At the GGA-PBEsol level, tetragonal Hf4NbZn5 [P4/mmm] shows a unit cell volume (Z = 1) of 169.6 Å³ and a volume per atom of 16.96 Å³. At the r²SCAN level, Mo3Si [I4/mcm] shows a unit cell volume of 479.7 Å³, a number of formula units Z of 8 and a volume per atom of 14.99 Å³.